First-principles data

We ran vdW-DF3-opt2 on monoclinic S2SeZr (P2_1/m) and found that its total spin moment per formula unit is 0.00 μB.
We ran r²SCAN+rVV10 on monoclinic Br6Cr2CsRb (Pc) and found that its total spin moment per formula unit is 0.00 μB.
We ran r2SCAN on Al6MoO12 (R-3) and found that its total spin moment per formula unit is 0.00 μB.
When monoclinic FeNi2Pt (P2/m) is calculated with PBEsol (remark: another spin order may be lower), the total spin moment per formula unit is 4.63 μB.
When mcbirneyite (copper(II) orthovanadate) is calculated with r2SCAN, the total spin moment per formula unit is 0.00 μB.
When 1T-zirconium diselenide is calculated with r²SCAN+rVV10, the total spin moment per formula unit is 0.00 μB.
When monoclinic Ag5AuMn2Pd3 (Cm) is calculated with HSE06 (remark: another spin order may be lower), the total spin moment per formula unit is 9.39 μB.
We ran r2SCAN on monoclinic yttrium oxyorthogermanate (Y2GeO5) (C2/c) and found that its total spin moment per formula unit is 0.00 μB.
We ran r²SCAN+rVV10 on monoclinic O10SbV3 (Pc) and found that its total spin moment per formula unit is 0.00 μB.
We ran PBE0 on rhombohedral Ga2O6Sr3 (R-3) and found that its total spin moment per formula unit is 0.00 μB.
We ran r2SCAN on orthorhombic SRO and found that its total spin moment per formula unit is 0.00 μB.
We ran r2SCAN on tetragonal CaNiSi3 (P4mm) and found that its total spin moment per formula unit is 0.00 μB.
When BaMnF4 (Cmc21) is calculated with HSEsol (remark: not the ground state), the total spin moment per formula unit is 5.00 μB.
When monoclinic molybdenum pentafluoride (MoF5) (C2/m) is calculated with r²SCANh, the total spin moment per formula unit is 0.00 μB.
We ran r2SCAN on monoclinic Be3MgO4 (P2_1) and found that its total spin moment per formula unit is 0.00 μB.
We ran r²SCAN+U on LiCrV2O4 (P2/c) and found that its total spin moment per formula unit is 0.00 μB.
We ran r2SCAN on triclinic Fe6Ni4Pd3Pt (P1) (remark: another spin order may be lower) and found that its total spin moment per formula unit is 22.22 μB.
We ran r²SCAN+rVV10 on monoclinic ErI6Na3 (C2) (remark: 4f moments left out) and found that its total spin moment per formula unit is 0.00 μB.
When cubic BPt6Ti2 (Fm-3m) is calculated with LDA (remark: another spin order may be lower), the total spin moment per formula unit is 2.38 μB.
We ran r2SCAN on monoclinic F6MgTa (C2/m) and found that its total spin moment per formula unit is 1.00 μB.
We ran r²SCAN+rVV10 on triclinic BrI3OSr3 (P-1) and found that its total spin moment per formula unit is 0.00 μB.
When orthorhombic CrKO3Y (Imm2) is calculated with PBEsol (remark: not the ground state), the total spin moment per formula unit is 3.08 μB.
When orthorhombic InLuV (Fmm2) is calculated with revPBE, the total spin moment per formula unit is 0.00 μB.
When monoclinic uranyl divanadate (U2V2O11) (P2_1/c) is calculated with r2SCAN, the total spin moment per formula unit is 0.00 μB.